Crystal & Symmetry & Functional & Result & measured \\
\hline
KCr$_5$S$_8$ & C2/m & DFT-r2SCAN & Neel temperature 110 K; mean field temperature 228 K; Curie Weiss temperature -16 K & - \\
RbGd$_2$AgS$_4$ & Cmcm & r2SCAN+rVV10 & Neel temperature 6.7 K; mean field temperature 12 K; Curie Weiss temperature -17 K; magnon bandwidth 1.0 meV; fastest magnon speed 0.50 km/s; slowest magnon speed 0.17 km/s & - \\
Y$_4$MgV$_3$O$_{12}$ & P-1 & r2SCAN+U & Neel temperature 50 K; mean field temperature 80 K; Curie Weiss temperature 25 K; magnon bandwidth 33 meV; fastest magnon speed 4.6 km/s; slowest magnon speed 2.9 km/s & - \\
Ba$_2$AgTaO$_6$ & Fm-3m & DFT-r2SCAN & Neel temperature 330 K; mean field temperature 450 K; Curie Weiss temperature -452 K; magnon bandwidth 188 meV & - \\
Ra$_2$MnPaO$_6$ & I4/mmm & r2SCAN+U & Neel temperature 2.5 K; mean field temperature 10 K; Curie Weiss temperature -21 K & - \\
PbVO3 & P4mm & r2SCAN+U & Neel temperature 26 K; mean field temperature 62 K; Curie Weiss temperature -62 K & Néel temperature 45 K (ceramic) \\
Ag$_2$Mn(BO$_3$)$_2$ & R-3 & r2SCAN+U & Neel temperature 62 K; mean field temperature 106 K; Curie Weiss temperature 101 K; magnon bandwidth 27 meV; fastest magnon speed 1.4 km/s; slowest magnon speed 0.32 km/s & - \\
Ni$_2$Pd$_3$O$_8$ & C2/m & r2SCAN+U & Neel temperature 31 K; mean field temperature 52 K; Curie Weiss temperature -49 K; magnon bandwidth 14 meV; fastest magnon speed 5.1 km/s; slowest magnon speed 3.4 km/s & - \\
Bi$_2$NiGeO$_6$ & R3 & r2SCAN+U & Neel temperature 5.2 K; mean field temperature 13 K; Curie Weiss temperature -36 K; magnon bandwidth 6.5 meV; fastest magnon speed 3.9 km/s; slowest magnon speed 0.81 km/s & - \\
MgVPd$_6$ & P4/mmm & DFT-r2SCAN & Neel temperature 315 K; mean field temperature 460 K; Curie Weiss temperature -252 K; magnon bandwidth 367 meV; fastest magnon speed 120 km/s & - \\
MnTiS$_4$ & P2/m & r2SCAN+rVV10 & Neel temperature 62 K; mean field temperature 117 K; Curie Weiss temperature -14 K; magnon bandwidth 41 meV; fastest magnon speed 9.3 km/s; slowest magnon speed 2.3 km/s & - \\